Calculated properties

| formula | space group | case | functional | result | experiment |
|---|---|---|---|---|---|
| MgCo2S4 | Fd-3m | - | r2SCAN meta-GGA | S_vib(50 K) 5.6 J/(mol K); S_vib(100 K) 29.4 J/(mol K); S_vib(200 K) 94.5 J/(mol K); S_vib(298 K) 149.8 J/(mol K); S_vib(600 K) 261.8 J/(mol K); S_vib(1000 K) 348.6 J/(mol K) | - |
| PdBiSe | F4̄3m | - | r2SCAN meta-GGA | energy above the ground-state hull 170 meV atom⁻¹; cohesive energy of the solid 3.21 eV atom⁻¹; D(E_F) 0.28 per eV per atom; unrenormalized Sommerfeld coefficient γ_0 1.98 mJ/(mol K²); theoretical density 9.29 g/cm^3; E_form (SOC) -0.202 eV atom⁻¹ | PdBiSe (padmaite, P213): density = 9.86 g/cm³ (calculated from X-ray cell) |
| SnMn₂CuCl₈ | P2/m | - | r2SCAN+U | energy above the ground-state hull 78 meV atom⁻¹; D(E_F) 0.27 per eV per atom; unrenormalized Sommerfeld coefficient γ_0 7.6 mJ/(mol K²); theoretical density 3.32 g/cm^3; E_form (SOC) -1.216 eV atom⁻¹ | - |
| YTiIr2Al | I-4m2 | (100) surface, 4.0 Å film | PBEsol+DMFT | Sommerfeld parameter γ 10.335 mJ/(mol K²) | - |
| ordered AcMg₀.₇₅Cd₀.₂₅ | P4/mmm | - | r2SCAN meta-GGA | energy above the ground-state hull 6 meV atom⁻¹; cohesive energy of the solid 2.70 eV atom⁻¹; D(E_F) 1.00 per eV per atom; unrenormalized Sommerfeld coefficient γ_0 4.72 mJ/(mol K²); theoretical density 6.50 g/cm^3; E_form (SOC) -0.161 eV atom⁻¹ | - |
| Mn₄TiTaB₂ | Amm2 | +2.4% uniaxial strain along [100], other dimensions held | PBEsol+DMFT | Sommerfeld parameter γ 35.232 mJ/(mol K²) | - |
| Co4PdNi | Cm | - | PBEsol+DMFT | Sommerfeld parameter γ 115.32 mJ/(mol K²) | - |
| AgGa4 | Cmcm | - | r2SCAN meta-GGA | energy above the ground-state hull 65 meV atom⁻¹; cohesive energy of the solid 2.78 eV atom⁻¹; D(E_F) 0.29 per eV per atom; unrenormalized Sommerfeld coefficient γ_0 3.40 mJ/(mol K²); theoretical density 6.87 g/cm^3 | - |
| AlGaInSb₃ | Cm | - | PET-OMAD-S (machine-learned potential) | lowest optical-branch frequency at the BZ center (negative for an imaginary mode) 43.35 cm⁻¹; mean linear expansion coefficient α at 300 K 4.923 ×10⁻⁶ K⁻¹; Grüneisen parameter at 300 K 0.529; constant-pressure heat capacity at 300 K 142.08 J/(mol K); entropy at 298.15 K 237.06 J/(mol K) | - |
| Zn₃Ag₆Ba₂ | P6̄2m | - | r2SCAN meta-GGA | energy above the ground-state hull 90 meV atom⁻¹; cohesive energy of the solid 2.47 eV atom⁻¹; D(E_F) 0.36 per eV per atom; unrenormalized Sommerfeld coefficient γ_0 9.2 mJ/(mol K²); theoretical density 7.24 g/cm^3 | - |
| Al₂Zn₃Ag | Pmc2₁ | - | r2SCAN meta-GGA | energy above the ground-state hull 65 meV atom⁻¹; cohesive energy of the solid 2.37 eV atom⁻¹; D(E_F) 0.29 per eV per atom; unrenormalized Sommerfeld coefficient γ_0 4.14 mJ/(mol K²); theoretical density 6.41 g/cm^3 | - |
| HoOF | R3̄m | - | r2SCAN meta-GGA | C_v(50 K) 10.5 J/(mol K); C_v(100 K) 28.2 J/(mol K); C_v(200 K) 51.3 J/(mol K); C_v(298 K) 61.8 J/(mol K); C_v(600 K) 71.1 J/(mol K); C_v(1000 K) 73.5 J/(mol K) | - |
| Pt₂SrGeSb | P2₁/m | - | r2SCAN meta-GGA | energy above the ground-state hull 0.0 meV atom⁻¹; cohesive energy of the solid 4.78 eV atom⁻¹; D(E_F) 0.40 per eV per atom; unrenormalized Sommerfeld coefficient γ_0 4.75 mJ/(mol K²); theoretical density 10.38 g/cm^3; E_form (SOC) -0.838 eV atom⁻¹ | - |
| CoMnP₄ | P2/m | - | PBEsol+DMFT | Sommerfeld parameter γ 12.918 mJ/(mol K²) | - |
| Ba2ZnO3 | C2/c | - | a learned potential, quasi-harmonic to first order, at constant pressure, without any electrons' part, on a structure that the potential relaxed and DFT didn't | constant-pressure heat capacity at 300 K from a machine-learning potential 133.8 J/(mol K) | - |
| CrRuFe2 | P4/mmm | - | PBEsol+DMFT | Sommerfeld parameter γ 20.512 mJ/(mol K²) | - |
| hexagonal FeGe | P6/mmm | (10-11) surface, 7.7 Å film | PBEsol+DMFT | Sommerfeld parameter γ 32.38 mJ/(mol K²) | - |
| fluorite CdF2 | Fm-3m | - | r2SCAN meta-GGA | mean linear expansion coefficient α at 300 K 15.89 ×10⁻⁶ K⁻¹; Grüneisen parameter at 300 K 1.938; constant-pressure heat capacity at 300 K 68.55 J/(mol K); entropy at 298.15 K 79.98 J/(mol K) | linear thermal expansion coefficient = 21 10⁻⁶/K (fluorite, 298 K), Grüneisen parameter = 2.447 (fluorite, 295 K), heat capacity = 66.99 J/(mol K) (fluorite, 295 K), standard entropy = 77.4 J/(mol K) (single crystal, 298 K) |
| D022 Ni₃V | - | - | PBEsol+DMFT | Sommerfeld parameter γ 7.560 mJ/(mol K²) | - |
| Re₆Eu₄O₁₉ | I23 | - | r2SCAN meta-GGA | energy above the ground-state hull 0.0 meV atom⁻¹; cohesive energy of the solid 6.01 eV atom⁻¹; D(E_F) 0.79 per eV per atom; unrenormalized Sommerfeld coefficient γ_0 53.7 mJ/(mol K²); theoretical density 9.07 g/cm^3; E_form (SOC) -2.278 eV atom⁻¹ | - |
| IrNiO4 | P2/c | (001) surface, 10.0 Å film | PBEsol+DMFT | Sommerfeld parameter γ 38.196 mJ/(mol K²) | - |
| CaCd4 | Immm | - | r2SCAN meta-GGA | energy above the ground-state hull 20 meV atom⁻¹; cohesive energy of the solid 1.52 eV atom⁻¹; D(E_F) 0.36 per eV per atom; unrenormalized Sommerfeld coefficient γ_0 4.25 mJ/(mol K²); theoretical density 6.74 g/cm^3 | - |
| ZrCu₃Te₄ | P4̄3m | - | r2SCAN+rVV10 | energy above the ground-state hull 68 meV atom⁻¹; cohesive energy of the solid 3.95 eV atom⁻¹; D(E_F) 0.74 per eV per atom; unrenormalized Sommerfeld coefficient γ_0 14.00 mJ/(mol K²); theoretical density 6.30 g/cm^3; E_form (SOC) -0.394 eV atom⁻¹ | - |
| La3CS2 | Fddd | - | r2SCAN meta-GGA | energy above the ground-state hull 8 meV atom⁻¹; cohesive energy of the solid 5.95 eV atom⁻¹; D(E_F) 0.29 per eV per atom; unrenormalized Sommerfeld coefficient γ_0 4.14 mJ/(mol K²); theoretical density 5.62 g/cm^3 | - |
| Mn₃PtFe₄ | C2/m | - | PBEsol+DMFT | Sommerfeld parameter γ 69.064 mJ/(mol K²) | - |
| β-AlAu₂ | - | - | r2SCAN meta-GGA | energy above the ground-state hull 9 meV atom⁻¹; cohesive energy of the solid 3.79 eV atom⁻¹; D(E_F) 0.24 per eV per atom; unrenormalized Sommerfeld coefficient γ_0 1.74 mJ/(mol K²); theoretical density 14.19 g/cm^3; E_form (SOC) -0.335 eV atom⁻¹ | AlAu2 (phase not stated): formation enthalpy = -25 kcal/mol (298 K) |
| Mg3TaNb2N6 | C2/m | - | PBEsol+DMFT | Sommerfeld parameter γ 9.24 mJ/(mol K²) | - |
| Cu4Pd2Co8NiPt | I4/mmm | - | PBEsol+DMFT | Sommerfeld parameter γ 335.5 mJ/(mol K²) | - |
| TiPt3Al5 | Imm2 | - | PBEsol+DMFT | Sommerfeld parameter γ 13.851 mJ/(mol K²) | - |
| Au₆GeBi₂ | P3̄m1 | - | r2SCAN meta-GGA | energy above the ground-state hull 102 meV atom⁻¹; cohesive energy of the solid 3.12 eV atom⁻¹; D(E_F) 0.34 per eV per atom; unrenormalized Sommerfeld coefficient γ_0 7.20 mJ/(mol K²); theoretical density 14.87 g/cm^3; E_form (SOC) 0.135 eV atom⁻¹ | - |
| Al₆RuCo₅ | Cmmm | - | r2SCAN meta-GGA | energy above the ground-state hull 0.0 meV atom⁻¹; cohesive energy of the solid 4.86 eV atom⁻¹; D(E_F) 0.21 per eV per atom; unrenormalized Sommerfeld coefficient γ_0 6.0 mJ/(mol K²); theoretical density 6.60 g/cm^3 | - |
| Ag2Pd2O7 | Fd-3m | - | r2SCAN, harmonic, at constant volume | molar heat capacity at constant volume at 298 K (harmonic, r²SCAN) 212 J/(mol K) | - |